Within DFT-r2SCAN, Na4Er3BiS8 (sodium erbium bismuth sulfide) (R-3m) is found to have an electron mass (in the ab plane) of 0.63 m_e and an electron mass (along c) of 0.88 m_e. Within r²SCAN+rVV10, SrCuTaS4 (strontium copper tantalum sulfide) (P2_1/m) is found to have an electron mass (at 2° from [10−1]) of 1.3 m_e, an electron mass (at 20° from [101]) of 2.3 m_e and an electron mass (along b) of 3.4 m_e. Within r²SCAN+rVV10, Rb2Mg2S3 (rubidium magnesium sulfide) (C2/m) is found to have an electron mass (at 10° from a) of 0.31 m_e, an electron mass (along b) of 0.35 m_e and an electron mass (at 10° from the normal to the ab plane) of 0.36 m_e. Within DFT-r2SCAN, SrCuAlSe3 (strontium copper aluminum selenide) (P2_1/m) is found to have an electron mass (along b) of 0.37 m_e, an electron mass (at 14° from [101]) of 0.78 m_e and an electron mass (at 10° from [10−1]) of 1.5 m_e. Within r²SCAN+rVV10, CsDyMgCl6 (cesium dysprosium magnesium chloride) (P312) is found to have an electron mass (in the ab plane) of 2.2 m_e and an electron mass (along c) of 11 m_e. Within DFT-r2SCAN, Ga2SeS2 (Imm2) is found to have an electron mass (along a) of 0.19 m_e, an electron mass (along c) of 0.24 m_e and an electron mass (along b) of 0.36 m_e. Within r²SCAN+rVV10, K3NaNp2S6 (C2/m) is found to have an electron mass (along a) of 4.6 m_e. Within r²SCAN+rVV10, Cs4SmTb3Se8 (cesium samarium terbium selenide) (R-3m) is found to have an electron mass (in the ab plane) of 0.43 m_e and an electron mass (along c) of 0.57 m_e. Within DFT-r2SCAN, Na2CaSbH (P4/mmm) is found to have an electron mass (in the ab plane) of 0.48 m_e and an electron mass (along c) of 0.44 m_e. Within r²SCAN+rVV10, Cs2Ni2PtSe4 (cesium nickel platinum selenide) (Fmmm) is found to have an electron mass (along a) of 1.4 m_e, an electron mass (along b) of 1.7 m_e and an electron mass (along c) of 2.4 m_e. LiCm5S8 (I-4) was studied in DFT-r2SCAN, where its electron mass (in the ab plane) equals 0.69 m_e and its electron mass (along c) equals 1.2 m_e. Within r²SCAN+rVV10, the K-Sn-Bi compound K5SnBi3 (P2_1/c) is found to have an electron mass (along b) of 0.089 m_e, an electron mass (at 17° from [10−1]) of 0.13 m_e and an electron mass (at 22° from [101]) of 0.14 m_e.